Calculated properties

When half-Heusler HfIrAs (space group F-43m) is calculated with AM05, the volume of the unit cell is 222.0 Å³ and the number of formula units Z is 4.
We ran vdW-DF-C09 on Ge₅SiN₈ (space group No. 6) and found that its unit cell volume is 172.3 Å³, its number of formula units Z is 1 and its volume per atom is 12.31 Å³.
We ran r²SCAN+rVV10 on Ruddlesden-Popper Ba₂ZrO₄ and found that its unit cell volume is 234.8 Å³ and its number of atoms in the cell is 14.
We ran r²SCAN+rVV10 on Tl₂PdTe₂ (space group No. 71) and found that its volume of the unit cell (Z = 2) is 299.4 Å³.
We ran DFT (PBEsol) on YGaP₂ (space group No. 115) and found that its volume of the conventional unit cell is 100.1 Å³ and its number of atoms in the cell is 4.
We ran DFT (PBE) on GaAlNP (space group No. 8) and found that its volume of the unit cell is 248.0 Å³, its number of atoms in the cell is 16 and its volume per atom is 15.50 Å³.
We ran r²SCAN+rVV10 on RbNa2Ag3Sb2 (space group R-3m) and found that its conventional cell volume (hexagonal axes, Z = 3) is 654.7 Å³ and its volume per atom is 27.28 Å³.
When CaBr₂ (space group No. 164) is calculated with DFT (PBE), the unit cell volume is 114.3 Å³, the number of formula units Z is 1 and the volume per atom is 38.11 Å³.
We ran MACE-MPA-0 (machine-learned potential) on MnAu₄Mg₃ (space group No. 139) and found that its cell volume (16 atoms) is 282.2 Å³.
When Hf₄NbMoC₆ (space group No. 38) is calculated with PET-MAD-S 1.6 (machine-learned potential), the unit-cell volume (24 atoms) is 284.5 Å³.
We ran SevenNet-l3i5 (machine-learned potential) on RuAg6Ir2 (space group Immm) and found that its cell volume V (18 atoms) is 308.5 Å³.
When Ga₃AlP₂Sb₂ (space group No. 156) is calculated with DFT (PBEsol), the unit cell volume is 194.4 Å³ and the number of formula units Z is 1.
We ran r²SCAN+rVV10 on SrPdSb (space group No. 194) and found that its cell volume V is 161.7 Å³ and its number of formula units Z is 2.
When BaY2Hf4S12 (space group C2/m) is calculated with r²SCAN+rVV10, the conventional cell volume is 976.2 Å³ and the number of atoms in the cell is 38.
We ran DFT (PBEsol) on In₄LaY (space group No. 216) and found that its volume of the unit cell is 609.0 Å³ and its number of atoms in the cell is 24.
We ran r²SCAN+SOC on Ca2IrInN (space group P4/mmm) and found that its volume of the unit cell is 99.25 Å³ and its number of formula units Z is 1.
We ran CHGNet 0.3.0 (machine-learned potential) on Mg2Ge (space group Pnma) and found that its volume of the conventional unit cell is 246.9 Å³, its number of formula units Z is 4 and its volume per atom is 20.58 Å³.
We ran DFT (PBEsol) on MgLa₂TiO₆ (space group No. 12) and found that its cell volume V is 239.6 Å³, its number of atoms in the cell is 20 and its volume per atom is 11.98 Å³.
When Bi₄Si₃O₁₂ (space group No. 220) is calculated with r²SCAN+D3, the unit-cell volume (76 atoms) is 1078 Å³.
We ran DFT (r2SCAN) on Ba₃ZnO₄ (space group No. 167) and found that its unit-cell volume (hexagonal axes, 48 atoms) is 894.7 Å³.
When K₂Pd₃Se₄ (space group No. 70) is calculated with r²SCAN+rVV10, the volume of the conventional unit cell is 1787 Å³ and the number of formula units Z is 8.
We ran r²SCAN+rVV10 on K₂Ti₅O₈N₂ (space group No. 8) and found that its conventional cell volume (34 atoms) is 412.8 Å³.
When FePd (space group No. 166) is calculated with DFT (PBE), the conventional cell volume (hexagonal axes) is 83.53 Å³ and the number of formula units Z is 3.
We ran EAM (force field) on Al3Ni (space group Pm-3m) and found that its volume of the conventional unit cell is 54.94 Å³ and its number of atoms in the cell is 4.